DFT results

At the r2SCAN+rVV10 level, LaNa$_3$Sb$_2$ (#122) shows a mass per unit volume of 3.66 g cm⁻³ and an atomisation energy per atom of 2.99 eV per atom.
At the DFT (r2SCAN) level, LaRh3B2 (P6/mmm) (no spin) shows a modulus of rigidity of 98 GPa and a Young's modulus of elasticity of 254 GPa.
At the hybrid DFT (HSE06) level, YRe3O12 (P63/m) shows a net magnetic moment μ of 0.00 μ_B/atom.
At the hybrid DFT (HSE06) level, lead chloroiodide (#12) shows a calculated minimum direct band gap of 2.95 eV.
At the r2SCAN+rVV10 level, tetraphosphorus trisulfide (#160) shows an enthalpy of formation of -0.15 eV per atom. In experiments on P4S3 (Pnma), the formation enthalpy is -155 kJ/mol (298 K, relative to red phosphorus).
At the DFT (PBE) level, HgCdSe$_2$ (#156) shows a V/N of 30.2 A^3/atom.
According to DFT (r2SCAN), SnMg$_2$SiN$_4$ (#82) (uniaxial strain ∥ [001]: +1.6%) has a lowest zone-center optical phonon frequency (negative if imaginary) of 232.3 cm^-1, a mean electronic dielectric constant ε$_∞$ of 4.820, a polarization-averaged long-wavelength refractive index of 2.196 and a refractive index difference n$_e$ − n$_o$ of 0.085.
According to DFT (r2SCAN), hexagonal Na3P (P63/mmc) has an enthalpy of formation of -0.47 eV per atom. In experiments on it, the formation enthalpy is -32 kcal/mol (Na3As type).